DFT results

Ga2Se3 (I-42d) by hybrid DFT (HSE06) => total magnetic moment 0.00 μB per formula unit
FeCoBe (I4mm) by DFT (r2SCAN) => total magnetic moment 4.36 μB per formula unit
Co2Ni3 (I4/mmm) by r2SCAN+SOC => total magnetic moment 5.72 μB per formula unit
Th2Se3 (Pnma) by DFT (r2SCAN) (remark: the magnetic order is undecided) => total magnetic moment 0.27 μB per formula unit
CuNb4C2S4 (P3m1) by r2SCAN+rVV10 => total magnetic moment 0.00 μB per formula unit
MgHgSn2P4 (I-42m) by r2SCAN+rVV10 => total magnetic moment 0.00 μB per formula unit
BiScIrO6 (Pnc2) by r2SCAN+rVV10 => total magnetic moment 0.00 μB per formula unit
C2O5F2 (P41212) by r2SCAN+rVV10 => total magnetic moment 0.00 μB per formula unit
Y6IrBi2 (P-62m) by r2SCAN+rVV10 => total magnetic moment 3.31 μB per formula unit